[r2SCAN] orthorhombic Mg2WO5 in Cmcm, orthorhombic, (100) surface plane, top layer Mg2WO5, then Mg2WO5, from the bulk band edges: surface ionization energy = 7.1 eV
[r2SCAN] trigonal LaInWO6 in P-31c, trigonal, (10-10) surface plane, top layer In (out of InW), then 2 O, 2 O, W (out of InW) and 2 O, from the bulk band edges: surface ionization energy = 6.0 eV
[PBEsol] orthorhombic ordered Sn0.5Ge0.5Te in Fdd2, orthorhombic, (100) surface plane, 10.8 Å film: surface ionization energy = 4.5 eV
[r2SCAN] triclinic CaZrGeO5 in P-1, triclinic, (10-2) surface plane, top layer O, then O and O, from the bulk band edges: surface ionization energy = 8.1 eV
[HSE06] orthorhombic BaS3 in Aea2, orthorhombic, (100) surface plane, 13.7 Å film: surface ionization energy = 4.9 eV
[HSE06] orthorhombic BaCaCuF6 in Imma, orthorhombic, (010) surface plane, top layer a half layer of F, then Cu, from the bulk band edges: surface ionization energy = 7.9 eV
[HSE06] Ca2B2O5 in P212121, (001) surface, ending in O over Ca, from the bulk band edges: surface ionization energy = 7.1 eV
[r2SCAN] monoclinic Cs3Yb(SO4)3 in Cc, monoclinic, (010) surface plane, top layer Cs (out of CsO), then O (out of CsO) and Cs, from the bulk band edges: surface ionization energy = 5.8 eV
[r2SCAN] tetragonal Sr2Cu2CoO2S2 in I4/mmm, tetragonal, (101) surface plane, top layer a half layer of Sr, then Cu, from the bulk band edges: surface ionization energy = 3.6 eV
[r2SCAN+U] tetragonal Y2MnO4(AsO4) in I-4m2, tetragonal, (310) surface plane, top layer O, then O, O, YMn and O, from the bulk band edges: surface ionization energy = 7.1 eV
[HSE06] orthorhombic RbKAuAs in Ama2, orthorhombic, (110) surface plane, 9.7 Å film: surface ionization energy = 2.0 eV
[HSE06] trigonal Rb3Sb2Br9 in P-3m1, trigonal, (10-10) surface plane, top layer RbBr, then 2 Br, from the bulk band edges: surface ionization energy = 5.6 eV
[HSE06] cubic Ti6Ga2O in Fm-3m, cubic, (111) surface plane, top layer a half layer of O, then Ti3Ga, from the bulk band edges: surface ionization energy = 4.6 eV
[HSE06] Ga2Al3As3Sb2 in Imm2, (100) surface, 8.3 Å film: surface ionization energy = 5.2 eV
[LDA] orthorhombic Ca3VN3 in Cmcm, orthorhombic, (001) surface plane, 12.5 Å film: surface ionization energy = 2.3 eV
[r2SCAN+rVV10] rhombohedral C8H2Cu2O6 in R-3, rhombohedral, (11-20) surface plane, top layer Cu, then O, from the bulk band edges: surface ionization energy = 5.8 eV
[r2SCAN] tetragonal BaSr3Ti4O12 in P4/mmm, tetragonal, (001) surface plane, top layer BaO, then TiO2, from the bulk band edges: surface ionization energy = 3.0 eV
[r2SCAN] monoclinic MgTi2O2(PO4)2 in P2_1/c, monoclinic, (100) surface plane, top layer a half layer of Mg, then O, from the bulk band edges: surface ionization energy = 8.6 eV
[HISS] tetragonal ordered Si0.5Ge0.5 in P4_122, tetragonal, (001) surface plane, 12.5 Å film, hydrogen-capped: surface ionization energy = 5.4 eV
[r2SCAN] cubic ordered Ba0.25Sr0.75O in Pm-3m, cubic, (100) surface plane, top layer Sr2O2, then BaSrO2, from the bulk band edges: surface ionization energy = 3.5 eV
[r2SCAN] bixbyite Sc2O3, (111) surface plane, top layer 3 O, then 3 O and 3 O, from the bulk band edges: surface ionization energy = 6.8 eV
[r2SCAN] SrFe4O7 in P312, (11-20) surface: surface ionization energy = 5.3 eV
[HSE06] orthorhombic MnGeO4 in Cmmm, orthorhombic, (010) surface plane, top layer O, then MnGeO2, from the bulk band edges: surface ionization energy = 8.9 eV
[r2SCAN] Cs2MnS2 in Ibam, (010) surface: surface ionization energy = 2.6 eV
[r2SCAN] monoclinic AgInP2O7 in P2_1/c, monoclinic, (001) surface plane, top layer a half layer of O, then a half layer of O, P, P, O, O, a half layer of O, a half layer of O, O, Ag, 2 In, Ag, O, 2 O, 2 O, O, O, P, P, P, P, O, O, 2 O, 2 O and O, from the bulk band edges: surface ionization energy = 10.1 eV
[HSE06] orthorhombic Ca2TiO4 in Fddd, orthorhombic, (010) surface plane, top layer 2 O, then Ca, from the bulk band edges: surface ionization energy = 7.7 eV
[r2SCAN] Sn2Te5 in C2/m, (100) surface, 17.5 Å film: surface ionization energy = 4.8 eV
[HSE06] orthorhombic CdZn4Se4Te in Imm2, orthorhombic, (010) surface plane, 6.2 Å film: surface ionization energy = 5.5 eV
[PBEsol] monoclinic HgZn4S3Te2 in Cm, monoclinic, (010) surface plane, 6.1 Å film: surface ionization energy = 5.6 eV
[rSCAN] PbI2, 2D sheet, -0.5% biaxial strain in its plane: ionization energy = 6.7 eV
[r2SCAN] cubic BiMg2O4 in Fd-3m, cubic, (311) surface plane: surface ionization energy = 4.8 eV
[HSE06] tetragonal CsCd4As3 in P4/mmm, tetragonal, (101) surface plane, top layer a half layer of Cs, then Cd, from the bulk band edges: surface ionization energy = 3.6 eV